tungsten mononitride [No. 62]; r2SCAN; unit cell volume: 81.33 Å³; number of formula units Z: 4